First-principles data

## Sc5Hf3 [P-6m2, #187], (0001)-oriented surface
PET-MAD, on structures that it relaxed and DFT didn't results
remark: on the Sc side of (0001), next to Sc
dissociation barrier of adsorbed CH4 (MLIP, on MLIP-relaxed structures): 0.23 eV
MLIP transition-state energy for CH4 dissociation on MLIP-relaxed structures: -0.01 eV
CH4 dissociation final-state energy EFS (adjacent fragments, ML potential energies and geometries): -1.90 eV